With r2SCAN, we obtain for KHgF3 (Pmma) a volume of the conventional unit cell of 165.0 Å³ and a number of formula units Z of 2.

With HSE06, we obtain for CaLi2SiSTe3 (Cm, monoclinic) a volume of the conventional unit cell (16 atoms) of 426.8 Å³.